Within r2SCAN+rVV10, Ti3Zn2N [P4_132, #213] is found to have a calculated energy band gap of 0.0 eV.